formula & space group & method & result \\
\hline
hexagonal palladium boride (Pd₂B) & P6₃/mmc, No. 194 & hybrid DFT (HSE06) & cell volume V 74.10 Å³; number of formula units Z 2 \\
rhombohedral cesium yttrium indium chloride (CsYIn₂Cl₆) & R3, No. 146 & DFT-PBEsol & cell volume V (hexagonal axes) 1045 Å³; number of atoms in the cell 30 \\
cubic CsPbBr3 & Pm-3m & DFT-PBE & cell volume V 219.5 Å³; number of formula units Z 1 \\
trigonal sodium sulfite & P3̄, No. 147 & PBE+D3 & cell volume V (Z = 2) 156.7 Å³; volume per atom 13.06 Å³ \\
tetragonal intermetallic Mg₃Ag₂In & P4/mmm, No. 123 & DFT (r2SCAN) & cell volume V (Z = 1) 117.0 Å³ \\
trigonal ordered Cd₀.₅Hg₀.₅S₀.₅Te₀.₅ & P3m1, No. 156 & PW91 & cell volume V (4 atoms) 125.6 Å³ \\
rhombohedral nickel cobalt sulfide (NiCo₃S₄) & R3m, No. 160 & r2SCAN+rVV10 & cell volume V (hexagonal axes, 72 atoms) 941.0 Å³ \\
Ba2SiSb6 & C2/m & DFT (r2SCAN) & cell volume V 4893 Å³; number of formula units Z 16; volume per atom 33.98 Å³ \\
tetragonal BaB₃O₅Cl & P4̄2₁m, No. 113 & DFT (r2SCAN) & cell volume V (Z = 2) 279.0 Å³ \\
orthorhombic intermetallic Y₂Cr₃Sn₅ & Imma, No. 74 & DFT (r2SCAN) & cell volume V (Z = 8) 1807 Å³ \\
monoclinic tantalum nickel germanide (Ta₅Ni₂Ge₃) & P2₁/m, No. 11 & DFT (r2SCAN) & cell volume V (Z = 2) 309.4 Å³ \\
orthorhombic cobalt nickel silicide (CoNi₃Si₄) & Pmc2₁, No. 26 & PET-OMat-S (machine-learned potential) & cell volume V 192.2 Å³; number of formula units Z 2 \\
Pb2CdO2ICl & Cm & DFT (LDA) & cell volume V (14 atoms) 312.3 Å³; volume per atom 22.31 Å³ \\
hexagonal zinc indium aluminum oxide (Zn₄InAlO₇) & P6₃/mmc, No. 194 & DFT-PBEsol & cell volume V (Z = 2) 298.8 Å³ \\
tetragonal iron iridium cobalt germanide (Fe₄IrCoGe₂) & P4̄m2, No. 115 & MACE-MPA-0 (machine-learned potential) & cell volume V 100.3 Å³; number of atoms in the cell 8 \\
tetragonal silver bismuth oxide (AgBi₂O₆) & P4₂/mnm, No. 136 & DFT-PBEsol & cell volume V (Z = 2) 246.6 Å³ \\
cubic KRb₂SbBr₆ & Fm3̄m, No. 225 & DFT (r2SCAN) & cell volume V (Z = 4) 1619 Å³ \\
monoclinic ordered FrTlI₁.₅Br₀.₅ & Pm, No. 6 & DFT (r2SCAN) & cell volume V 402.2 Å³; number of atoms in the cell 8 \\
AgAlOSe & Pmm2 & revPBE+D3(BJ) & cell volume V (Z = 1) 93.02 Å³ \\
BeCN2 & I-4m2 & HSE06+D3 & cell volume V 74.16 Å³; number of formula units Z 2 \\
rhombohedral bismuth cobaltite & R3c, No. 161 & SevenNet-l3i5 (machine-learned potential) & cell volume V (hexagonal axes, 30 atoms) 379.6 Å³ \\
tetragonal manganese germanide (Mn₁₂Ge₅) & I4/m, No. 87 & DFT (r2SCAN) & cell volume V 475.3 Å³; number of formula units Z 2 \\
Na2Te4O9 & P-1 & r2SCAN+rVV10 & cell volume V (30 atoms) 449.7 Å³ \\
monoclinic strontium cobalt scandium sulfide (SrCoSc₂S₆) & Cm, No. 8 & DFT (r2SCAN) & cell volume V 3152 Å³; number of formula units Z 16; volume per atom 19.70 Å³ \\
Ti6Cu4In5Pb & Amm2 & DFT (r2SCAN) & cell volume V (Z = 2) 556.9 Å³ \\
InBNP & R3m & PET-OMat-S (machine-learned potential) & cell volume V (hexagonal axes) 169.4 Å³; number of atoms in the cell 12 \\
rhombohedral Ge₂Se₃ & R3̄m, No. 166 & vdW-DF-cx & cell volume V (hexagonal axes) 326.1 Å³; number of atoms in the cell 15 \\
hexagonal intermetallic CaCu₅ & P6/mmm, No. 191 & DFT-PBEsol & cell volume V 87.27 Å³; number of formula units Z 1 \\
orthorhombic radium platinum hydride (Ra₂PtH₆) & Cmce, No. 64 & DFT (r2SCAN) & cell volume V 570.2 Å³; number of formula units Z 4; volume per atom 15.84 Å³ \\
Ca2NiTeO6 & P21/c & r2SCAN+U & cell volume V (Z = 2) 232.4 Å³ \\
trigonal intermetallic NbVW & P3m1, No. 156 & DFT (r2SCAN) & cell volume V (3 atoms) 47.05 Å³ \\
tetragonal intermetallic HfAg₃Zn₁₂ & P4/mmm, No. 123 & DFT (r2SCAN) & cell volume V 242.2 Å³; number of formula units Z 1 \\